Computed values

We ran PW91 on willemite-II trisilicon tetranitride and found that its unit cell volume is 273.0 Å³ and its number of atoms in the cell is 28.